DFT results

formula	symmetry	theory	result
Nb4Al3Mo2	P-3m1	MS1	volume of the conventional unit cell 148.8 Å³; number of formula units Z 1
NaO	P6̄m2, No. 187	MACE-MPA-0+D3(BJ) (machine-learned potential)	conventional cell volume 52.93 Å³; number of atoms in the cell 4; volume per atom 13.23 Å³
Ba₂GdSbO₆	Fm3̄m, No. 225	MACE-MPA-0 (machine-learned potential)	volume of the unit cell (40 atoms) 630.3 Å³
Mg₆Se₅S	C2/m, No. 12	DFT (r2SCAN)	volume of the unit cell 477.6 Å³; number of formula units Z 2
Ti₂PTe₂	P3̄m1, No. 164	r2SCAN+D4	cell volume 112.2 Å³; number of atoms in the cell 5
Cs₂Ag₂HfSe₃S	P1, No. 1	rev-vdW-DF2	cell volume V (9 atoms) 281.2 Å³; volume per atom 31.24 Å³
MoIr3	P63/mmc	TPSS	unit cell volume (Z = 2) 115.9 Å³
Na₃In₃VCl₈	R3̄m, No. 166	r2SCAN+U+rVV10	unit-cell volume (hexagonal axes, 45 atoms) 1202 Å³
Zr₆AuBi₂	P6̄2m, No. 189	DFT (r2SCAN)	unit cell volume 207.8 Å³; number of atoms in the cell 9
K₅HF₄	R3̄m, No. 166	hybrid DFT (HSE06)	unit cell volume (hexagonal axes, Z = 3) 599.9 Å³; volume per atom 20.00 Å³
FeZn₅Te₆	P3m1, No. 156	PET-OMat-S (machine-learned potential)	conventional cell volume (12 atoms) 354.1 Å³
SrPbZrTiO6	P4mm	MACE-MPA-0 (machine-learned potential)	unit-cell volume (Z = 1) 138.7 Å³; volume per atom 13.87 Å³
TmHg	Pm-3m	DFT (r2SCAN)	conventional cell volume (2 atoms) 50.33 Å³; volume per atom 25.16 Å³
Cd2Zn2S3Se	P3m1	SevenNet-l3i5 (machine-learned potential)	unit cell volume 191.9 Å³; number of formula units Z 1; volume per atom 23.98 Å³
NbMo₂	Fmmm, No. 69	DFT (LDA)	conventional cell volume 188.0 Å³; number of atoms in the cell 12; volume per atom 15.66 Å³
Al₂PSb	P3m1, No. 156	DFT (PBEsol)	cell volume 98.34 Å³; number of formula units Z 1
TiMo₂Cr	P4/mmm, No. 123	DFT (PBEsol)	conventional cell volume 57.01 Å³; number of formula units Z 1
Cu₂Mg₂₂MnO₂₈	C2/m, No. 12	r2SCAN+U	volume of the unit cell (Z = 2) 1028 Å³; volume per atom 9.700 Å³
YMg₃Rh	P2₁/m, No. 11	DFT (r2SCAN)	cell volume V (Z = 2) 218.3 Å³
Rb₃Mn₂CoF₉	P6₃/mmc, No. 194	PBE+U	unit cell volume 483.3 Å³; number of formula units Z 2
GaBiS₂	C2/c, No. 15	DFT (PBEsol)	unit-cell volume 355.2 Å³; number of formula units Z 4
Li₂AgF₃	P6₃/mcm, No. 193	WC	unit-cell volume 129.0 Å³; number of atoms in the cell 12
YNiAl	P-62m	DFT (r2SCAN)	unit cell volume (Z = 3) 162.5 Å³
BaGa₂HfO₆	I4̄2m, No. 121	DFT (PBEsol)	volume of the conventional unit cell (20 atoms) 228.9 Å³